Simulation summary

Crystal & Space group & Functional & Result \\
\hline
YAsOSe2 & P4/nmm & r2SCAN+rVV10 shifted to the HSE06 gap & refractive index in the long-wavelength limit 7.91; ε_∞ 62.5; long-wavelength Δn 6.414; birefringence at 589 nm 1.415; direct absorption edge (α = 1 μm⁻¹) 0.28 eV; computed absorption edge offset above E_g 0.00 eV \\
ScOs2 & P63/mmc & DFT (LDA) & cell volume per atom 16.0 Å³/atom \\